Simulation summary

| formula | symmetry | functional | remark | result |
|---|---|---|---|---|
| Ca2Ni3CuSiGe | P3m1 | AM05 | - | cell volume (Z = 1) 136.6 Å³ |
| Ta2NbC2 | C2/c | PET-OMat-S (machine-learned potential) | - | cell volume 264.0 Å³; number of formula units Z 4 |
| AlZrMoS5 | R-3m | r²SCAN+rVV10 | - | cell volume (hexagonal axes, Z = 24) 3777 Å³ |
| 2H-barium manganite | P63/mmc | PET-OMat-S+D3(BJ) (machine-learned potential) | not the ground state | cell volume (Z = 2) 140.7 Å³ |